DFT-r2SCAN predicts that interfacial In occupying an Ge-or-Si site in the NiSi₀.₅Ge₀.₅(010)/Si₀.₅Ge₀.₅(001) contact (0.81×10¹⁴ per cm²) (remark: the Fermi level reaches a band edge; an idealized interface; this method failed its lab check) has an electron barrier change due to interface doping, Φ_Bn(doped) − Φ_Bn(clean) of 0.01 eV.
DFT-r2SCAN gives (0001)-oriented Ti₅Si₃ contact on (111)-oriented silicon, with antimony substituted for silicon at the interface (0.65×10¹⁴ per cm²) (remark: an idealized interface; this method failed its lab check) an electron barrier change due to interface doping, Φ_Bn(doped) − Φ_Bn(clean) of -0.06 eV.
DFT-r2SCAN predicts that H interstitial at the NiGe/Ge interface with NiGe(010) ∥ Ge(001) (1.55×10¹⁴ per cm²) (remark: another sort of site lies lower; the Fermi level reaches a band edge; an idealized interface; this method failed its lab check) has an electron barrier change due to interface doping, Φ_Bn(doped) − Φ_Bn(clean) of -0.04 eV.
DFT-HSE06 gives C in place of Ge or Si at the interface of Ti5Si3(0001) on Si0.5Ge0.5(111) (1.88×10¹⁴ per cm²) (remark: another sort of site lies lower; a lone dopant may differ; an idealized interface; the same calculation in r2SCAN failed its lab check) an electron barrier change due to interface doping, Φ_Bn(doped) − Φ_Bn(clean) of -0.09 eV.
DFT-r2SCAN predicts that As_Si at the TiN(001)/Si(001) interface (1.35×10¹⁴ per cm²) (remark: an idealized interface; this method failed its lab check) has an electron barrier change due to interface doping, Φ_Bn(doped) − Φ_Bn(clean) of -0.24 eV.
DFT-HSE06 predicts that N in place of Si at the interface of MoSi2(001) on Si(110) (1.59×10¹⁴ per cm²) (remark: another sort of site lies lower; a lone dopant may differ; an idealized interface; the same calculation in r2SCAN failed its lab check) has an electron barrier change due to interface doping, Φ_Bn(doped) − Φ_Bn(clean) of 0.09 eV.
DFT-HSE06 gives substitutional Al on the Si site at the Ti₃SiC₂(0001)/4H-SiC(0001) interface (3.05×10¹⁴ per cm²) (remark: a lone dopant may differ; an idealized interface; the same calculation in r2SCAN failed its lab check on Si and Ge) an electron barrier change due to interface doping, Φ_Bn(doped) − Φ_Bn(clean) of 1.20 eV.